Simulation summary

r²SCAN gives the (001) facet of orthorhombic SmAuAl (space group Pnma) (Al-terminated, with Au beneath) a tensile surface stress averaged over directions of 1.4 N/m.
r²SCAN gives the (100) surface of β-Zr (space group Im-3m) (ending in Zr over Zr) a tensile surface stress averaged over directions of 2.2 N/m.
r²SCAN predicts that the (101) facet of tetragonal YTiSi (space group P4/nmm) (Si-terminated, with Ti beneath) has a tensile surface stress averaged over directions of 0.5 N/m.
r²SCAN gives the (001) surface of CuMg2(PO4)2 (space group P-1) (ending in O over O and Mg) a tensile surface stress averaged over directions of 0.5 N/m.
r2SCAN+rVV10 gives the (101) facet of orthorhombic La2NiBi (space group Pnma) (Bi-terminated, with La beneath) a tensile surface stress averaged over directions of 0.7 N/m.
r²SCAN predicts that the (111) surface of V6GeSb (space group Pm-3) (ending in half a plane of Ge over 3 V) has a tensile surface stress averaged over directions of 0.7 N/m.
r²SCAN predicts that the (001) surface of CaMgAg (space group Pnma) (ending in Ca over Ag) has a tensile surface stress averaged over directions of 0.1 N/m.
r2SCAN+rVV10 predicts that the (010) surface of C11H10Cl2CuIN2S2 (space group P-1) (ending in HCl over H) has a tensile surface stress averaged over directions of -0.1 N/m.